Crystal & Functional & Remark & Result \\
\hline
cubic BaF2(111)/rhombohedral Bi2Te3(0001) interface & r2SCAN+rVV10 & - & ideal work of separation 0.296 J/m²; smallest cross-interface atomic separation 3.56 angstrom; interface dipole (ID) -0.0840 eV \\
fcc Al(110)/tetragonal TiH2(101) interface & r2SCAN+rVV10 & - & ideal work of separation 1.59 J/m²; smallest cross-interface atomic separation 1.84 angstrom; ΔΦ (Al relative to TiH2) 0.0733 eV \\
Fm-3m Al(100) on Cmcm TaB(010), fit 2 & r2SCAN+rVV10 & - & ideal work of separation 4.43 J/m²; smallest cross-interface atomic separation 2.51 angstrom; ΔΦ (Al relative to TaB) 0.00324 eV \\
zinc-blende AlSb(110)/orthorhombic SnS(100) interface & r2SCAN+rVV10 & - & ideal work of separation 0.370 J/m²; smallest cross-interface atomic separation 2.24 angstrom; interface dipole (ID) 1.24 eV \\
Al(001)/VB(111) (CrB type) & r2SCAN+rVV10 & - & ideal work of separation 3.32 J/m²; work of adhesion (capped at twice the metal surface energy) 2.39 J/m²; Young contact angle θ_Y 0 °; interfacial distance 1.65 angstrom \\
Pm-3m YZn(110) on P4/mmm NbRu(101) & r2SCAN+rVV10 & - & ideal work of separation 3.28 J/m²; smallest cross-interface atomic separation 2.73 angstrom; ΔΦ (YZn relative to NbRu) -0.83 eV \\
bcc Mo(111)/bcc W(111) interface, lattice match 3 & r2SCAN+rVV10 & - & ideal work of separation 7.84 J/m²; smallest cross-interface atomic separation 2.72 angstrom; ΔΦ (Mo relative to W) -0.264 eV \\
rhombohedral Ba2NF(0001)/cubic SrTe(100) interface & r2SCAN+rVV10 & - & ideal work of separation 0.895 J/m²; smallest cross-interface atomic separation 2.31 angstrom; interface dipole (ID) -0.0227 eV \\
tetragonal Ti5Si4(100)/β-BaO2H2(011) interface & r2SCAN+rVV10 & this method failed a lab check: work of separation & ideal work of separation 1.83 J/m² \\
rock-salt NiO(100)/orthorhombic CaZrO3(010) interface & r2SCAN+rVV10 & - & ideal work of separation 1.86 J/m²; smallest cross-interface atomic separation 2.05 angstrom; interface dipole (ID) -0.05 eV \\
cubic TaN(100)/monoclinic LuNbO4(110) interface & r2SCAN+rVV10 & this method failed a lab check: work of separation & ideal work of separation 1.47 J/m² \\
Pc Ag2ZnSiO4(010) on P-31m CaSb2O6(10-11) & r2SCAN+rVV10 & - & ideal work of separation 1.19 J/m²; smallest cross-interface atomic separation 1.99 angstrom; interface dipole (ID) -0.64 eV \\
cubic HfW2(100)/orthorhombic BaCO3(101) interface & r2SCAN+rVV10 & this method failed a lab check: work of separation & ideal work of separation 1.16 J/m² \\
fcc Ag(111)/tetragonal Hf2Ge(112) interface & r2SCAN+rVV10 & - & ideal work of separation 2.30 J/m²; smallest cross-interface atomic separation 2.59 angstrom; ΔΦ (Ag relative to Hf2Ge) 0.715 eV \\
C15 NdPt2(110)/fcc Au(110) interface, lattice match 3 & r2SCAN+rVV10 & - & ideal work of separation 2.83 J/m²; smallest cross-interface atomic separation 2.69 angstrom; ΔΦ (NdPt2 relative to Au) -1.11 eV \\
Ti(0001)/Sr-ended SrHfO3(101) (orthorhombic perovskite type) & r2SCAN+rVV10 & this method failed a lab check: a work of adhesion's change between two substrates & ideal work of separation 1.63 J/m²; work of adhesion (capped at twice the metal surface energy) 1.63 J/m²; Young contact angle θ_Y 109 ° \\
Pt(001) on HfO2(100) (polar orthorhombic hafnia structure) & r2SCAN+rVV10 & this method failed a lab check: a work of adhesion's change between two substrates & ideal work of separation 1.43 J/m²; work of adhesion (capped at twice the metal surface energy) 1.43 J/m²; Young contact angle θ_Y 115 ° \\
cubic VN(100)/chalcopyrite-type CuPN2(101) interface & r2SCAN+rVV10 & this method failed a lab check: work of separation & ideal work of separation 1.80 J/m² \\
hexagonal BaNiO3(11-20)/tetragonal Ba2ZrO4(001) interface & r2SCAN+rVV10 & - & ideal work of separation 0.738 J/m²; smallest cross-interface atomic separation 2.44 angstrom; interface dipole (ID) 1.05 eV \\
zinc-blende AlSb(110)/trigonal CaMg2Sb2(10-11) interface & r2SCAN+rVV10 & - & ideal work of separation 0.39 J/m²; smallest cross-interface atomic separation 2.78 angstrom; interface dipole (ID) 1.04 eV \\
P42/mnm TiO2(110) on F-43m GaSb(110) & r2SCAN+rVV10 & - & ideal work of separation 0.29 J/m²; smallest cross-interface atomic separation 1.89 angstrom; interface dipole (ID) 1.06 eV \\
Fm-3m GeTe(100) on P63/mmc Al5C3N(0001) & r2SCAN+rVV10 & - & ideal work of separation 0.56 J/m²; smallest cross-interface atomic separation 2.18 angstrom; interface dipole (ID) 0.49 eV \\
cubic LaMg(110)/hexagonal PtSn(10-10) interface & r2SCAN+rVV10 & - & ideal work of separation 2.71 J/m²; smallest cross-interface atomic separation 2.86 angstrom; ΔΦ (LaMg relative to PtSn) -1.13 eV \\
bcc Ta(100)/cubic HfN(100) interface & r2SCAN+rVV10 & - & ideal work of separation 5.00 J/m²; smallest cross-interface atomic separation 2.21 angstrom; ΔΦ (Ta relative to HfN) 2.08 eV \\
rhombohedral Pt3Te4(0001)/orthorhombic RuAs2(010) interface & r2SCAN+rVV10 & this method failed a lab check: work of separation & ideal work of separation 0.65 J/m² \\
Pnma PdSi(111) on P63/mmc PtSn(10-10) & r2SCAN+rVV10 & - & ideal work of separation 2.27 J/m²; smallest cross-interface atomic separation 2.37 angstrom; ΔΦ (PdSi relative to PtSn) 0.35 eV \\
tetragonal WB(001)/orthorhombic Ag3PS4(010) interface & r2SCAN+rVV10 & this method failed a lab check: work of separation & ideal work of separation 1.35 J/m² \\
δ-NbN(100)/hexagonal Co(0001) interface & r2SCAN+rVV10 & - & ideal work of separation 2.64 J/m²; smallest cross-interface atomic separation 2.49 angstrom; ΔΦ (NbN relative to Co) -1.92 eV \\
C15 YNi2(100)/cubic ZnS(100) interface & r2SCAN+rVV10 & this method failed a lab check: work of separation & ideal work of separation 2.94 J/m² \\
Cu3Au(111) on Pb-ended PbTiO3(100) (tetragonal perovskite structure) & r2SCAN+rVV10 & this method failed a lab check: a work of adhesion's change between two substrates & ideal work of separation 0.82 J/m²; work of adhesion (capped at twice the metal surface energy) 0.82 J/m²; Young contact angle θ_Y 120 ° \\
cubic RbBr(100)/rhombohedral RhF3(10-14) interface & r2SCAN+rVV10 & - & ideal work of separation 0.94 J/m²; smallest cross-interface atomic separation 2.45 angstrom; interface dipole (ID) -3.15 eV \\
P3121 GeO2(10-10) on Cmce BaSiN2(010) & r2SCAN+rVV10 & - & ideal work of separation 1.08 J/m²; smallest cross-interface atomic separation 2.46 angstrom; interface dipole (ID) 3.74 eV \\